{"compound": "W₃Cr(110) slab", "space_group": "#225", "system": "8.7-Å-thick slab", "method": "SCAN+rVV10", "remark": "doubtful", "electronic DOS in a window of about ±0.2 eV centered on the Fermi energy [states/eV per atom]": 0.893}
{"compound": "Ta₂Nb₂VN₅", "space_group": "#187", "system": "+3% biaxial strain in (0001), no Poisson relaxation", "method": "DFT-r2SCAN", "electronic DOS in a window of about ±0.2 eV centered on the Fermi energy [states/eV per atom]": 0.076, "strain energy [meV/atom]": 44.96, "mean in-plane stress σ∥ (positive = tensile) [GPa]": 21.74}